{"formula": "Ag2CdSiSe2Te2", "sg": "C2, No. 5", "xc": "DFT (r2SCAN)", "energy of formation [eV/atom]": -0.32}
{"formula": "Be2PoTe", "sg": "P-4m2, No. 115", "xc": "HSE06+D3", "energy of formation [eV/atom]": -0.27}